Simulation summary

Calculations on the V_{O} defect in Sr4SbAsO (I4mm) (Δμ at the growth limit of lowest defect ΔH_f) with r2SCAN+rVV10 with HSE06 band edges (remark: further charges may be stable) yield a formation energy ΔE_f with the Fermi level at the center of the bandgap of 0.02 eV.

Calculations on CsBaMnS4 (P21/m) with r2SCAN+rVV10 shifted to the HSE06 gap yield a computed absorption onset relative to the band gap of 0.08 eV, a direct absorption onset at α = 10 μm⁻¹ of 1.66 eV, a direct absorption coefficient at 589 nm of 9.3 per μm and an ideal solar conversion efficiency of a 0.5 micron thick PV cell without phonon-assisted absorption of 31.5 %.

Calculations on the InP–AlAs heterointerface, pseudomorphic on In0.96Ga0.04P(001) with HSE06+SOC yield a CBM of AlAs relative to InP of 0.316 eV, a VBM of InP relative to AlAs of -0.0431 eV, a computed band gap of InP of 1.39 eV and a computed band gap of AlAs of 1.67 eV.

With DFT (PBEsol), we obtain for Ni7Ge2Si2 (P3m1) (at 3 GPa) a N(E) within ~0.4 eV of E_F of 0.505 states/eV per atom.

With r2SCAN+U, we obtain for Fr3MnF6 (I4/mmm) a hull distance of 13 meV atom⁻¹, a D_calc of 6.22 g/cm^3 and a formation energy E_f calculated with spin–orbit coupling (SOC) of -2.915 eV/atom.

Calculations on V12RhGa3 (Pmmm) with r2SCAN meta-GGA yield an average Bader volume of V of 12.0 Å³, an average Bader volume of Rh of 20.3 Å³ and an average Bader volume of Ga of 17.2 Å³.

Calculations on BaPt4Ge4 (I4/m) with r2SCAN meta-GGA yield a Ge quadrupolar coupling constant C_Q (absolute value) of 43.2 MHz and a highest zero-field quadrupole resonance frequency of the Ge nuclei of 7.18 MHz.

Calculations on 15R-ZnS (R3m) (+0.75% shear strain between [1-100] and [11-20]) with MS1 yield a computed electronic band gap of 2.75 eV. Experimentally, unstrained ZnS (zinc blende, F-43m) has a band gap of 3.68 eV (direct, bulk).